PBE+D3(BJ) run on rh-diindium trioxide (0001), 7.3 Å thick film finished: surface ionization potential (IP) = 6.70 eV [measured: In2O3 (Ia-3): surface ionisation energy = 8.15 eV]
PET-OMat-S (machine-learned potential) run on WMoB (P3m1, No. 156) finished: formation enthalpy = -0.17 eV atom⁻¹